First-principles data

r2SCAN+U predicts that K2Mn(SO4)2·2H2O in P-1, #2 has a cell volume V (Z = 2) of 450.3 Å³.
MACE-MPA-0 (machine-learned potential) gives CsTlTaCl6 in P3m1 (remark: doubtful: it relaxed to a cell whose proportions differ from the given one's by over 8%) a volume of the conventional unit cell of 300.6 Å³ and a number of formula units Z of 1.